Formula & Space group & System & Theory & Remark & Result \\
\hline
FeSb$_{4}$O$_{12}$ & No. 1 & - & r²SCAN+U & - & shear modulus G 77.0 GPa; modulus of elasticity 190 GPa; Poisson's ratio 0.23; ρ$_{calc}$ 5.93 g cm⁻³; bulk modulus −V(∂P/∂V) 116 GPa; universal anisotropy index (5G_V/G$_{R}$ + K$_{V}$/K$_{R}$ − 6) 0.77 \\
Y$_{4}$Co$_{3}$ & No. 147 & - & r2SCAN & - & mean Bader basin volume V$_{Bader}$ of Y 18.4 Å^3; mean Bader basin volume V$_{Bader}$ of Co 26.9 Å^3 \\
Ca2Pt4ZnSb3 & P-4m2 & - & r2SCAN & - & width of the hyperbolic frequency range 0.00 eV; average imaginary part of the interband relative permittivity (800–2500 nm) 25 \\
SiF$_{4}$ & No. 217 & - & r²SCAN+rVV10 & - & enthalpy of formation -3.4 eV atom⁻¹ \\
AgAsN$_{2}$ & No. 122 & - & HSE06 & - & electron effective mass 0.23 mₑ \\
CdIn$_{4}$As$_{4}$Se & No. 160 & H$_\text{i}$ defect, in the growth that favours it most & r²SCAN+rVV10 with HSE06 band edges & - & ΔH$_{f}$ (E$_{F}$ = E$_{VBM}$ + E$_{g}$/2) 1.24 eV \\
La$_{2}$CuP$_{2}$O & No. 12 & -1.5% biaxial strain in the (001) plane & SOGGA & - & DOS within ~0.4 eV of E$_{F}$ 0.172 states/eV per atom \\
Rb$_{2}$UTaS$_{6}$ & No. 166 & - & r²SCAN+rVV10 & - & n-type DOS effective mass 4.3 mₑ; CB effective density of states at 300 K 2.2e+20 cm^-3; energy separation to the next conduction band of the same spin 0.25 eV; hole effective mass m$_{h}$* 0.99 mₑ; m*$_{DOS}$,h 0.94 mₑ; VB effective density of states at 300 K 2.3e+19 cm^-3 \\
Co$_{3}$Rh & No. 25 & - & r2SCAN & - & L* (CIELAB colour) 85; a* coordinate in CIELAB color space 0.00; color parameter b* 1; chroma in the CIE L*a*b* colour space 1 \\
C$_{7}$H$_{19}$IN$_{2}$ & No. 4 & - & r²SCAN+rVV10 & - & n(C 2p) per atom summed over filled states 3.1; occupied C 2p band center relative to the valence band maximum -4.78 eV; n(H 1s) per atom summed over filled states 0.7; occupied H 1s band center relative to the valence band maximum -5.43 eV; n(N 2p) per atom summed over filled states 4.0; occupied N 2p band center relative to the valence band maximum -6.01 eV \\
Cu$_{3}$Zn$_{2}$Al$_{8}$ & No. 65 & - & r2SCAN & - & small-sphere absorption in water over the 400–700 nm range 7.3 μm²/μm³; small-sphere absorption in water over the 700–1350 nm range 4.4 μm²/μm³ \\
SrCa$_{2}$Pt$_{2}$ & No. 36 & - & r2SCAN & - & reflectivity at 450 nm 34 %; reflectivity at 550 nm 41 %; reflectivity at 633 nm 48 %; reflectivity at 650 nm 48 % \\
C$_{8}$H$_{22}$I$_{6}$N$_{2}$ & No. 2 & - & r²SCAN+rVV10 & - & effective mass of holes at 22° to the a-axis 1.3 mₑ; hole effective mass at 16° from [10$\bar{1}$] 6.8 mₑ; effective mass of holes at 8° to the b-axis 42 mₑ \\
MnAu$_{2}$Zn & No. 225 & - & r2SCAN & - & magnitude of the Mn spin magnetic moment with spin-orbit coupling 4.16 μB; total spin magnetization with SOC 4.27 μB per formula unit \\
Cd$_{2}$TeSe & No. 115 & - & LDA & - & calculated band gap E$_{g}$ 0.4 eV \\
Ca$_{3}$Al$_{2}$P$_{4}$ & No. 15 & - & HSE06 & - & calculated smallest direct gap 1.92 eV \\
TlAcS$_{2}$ & No. 166 & - & r2SCAN & - & E$_{g}$ (r2SCAN, no SOC) 2.52 eV \\
SrPtPdO$_{6}$ & No. 149 & - & PBEsol & - & lowest zone-centre optic mode frequency (negative when imaginary) 120.0 cm⁻¹ \\
VAg$_{3}$Au$_{12}$ & No. 123 & - & r2SCAN & - & V/N 17 Å³ per atom \\
kesterite Ag₂ZnGeS₄ & I4̄ & F_{S} defect & r²SCAN with HSE06 band edges & - & ZPL (h⁺ capture at q = -1) 1.12 eV; E$_{rel}$ (h⁺ capture at q = -1) 0.33 eV; mean phonon energy of the q → q + 1 hole-capture transition with q = -1 21 meV; crossing-point barrier for nonradiative multiphonon hole capture by the center in charge state -1 0.46 eV; E$_{em}$ (radiative h⁺ capture, initial charge -1) 0.79 eV; free-to-bound emission linewidth at 300 K (hole capture in charge state -1) 0.32 eV \\
CaMg$_{2}$Pd$_{4}$Sn & No. 166 & - & r2SCAN & - & DOS at E$_{F}$ with SOC 0.33 per eV per atom \\
amorphous zinc tin indium aluminum oxide (Sn/(Zn+Sn+In+Al) = 0.31, In/(Zn+Sn+In+Al) = 0.18, Al/(Zn+Sn+In+Al) = 0.11) & - & - & r2SCAN & a learned potential made the glass & static relative permittivity 14.0 \\
orthorhombic V$_{2}$B$_{3}$(111)/cubic yttrium dihydride (111) junction & - & - & r²SCAN+rVV10 & - & separation work 2.24 J m-2; minimum interfacial distance 1.82 Å; contact potential difference Φ(film) − Φ(substrate) 1.92 eV \\
PdAuAgCu & No. 99 & (110) surface plane, 4.0 Å film & r2SCAN & doubtful & DOS within ~0.2 eV of E$_{F}$ 0.320 states/eV per atom \\